Calculated properties

m-HfO2, Ca_Hf-Sn_Hf by hybrid DFT (HSE06) (remark: the host may rearrange around Ca_Hf–Sn_Hf(0); shallow levels aren't counted) → highest stable charge 0 e
GaN, Ca_Ga-Cd_Ga by hybrid DFT (HSE06) (remark: shallow levels aren't counted) → highest stable charge 1 e, lowest stable charge -2 e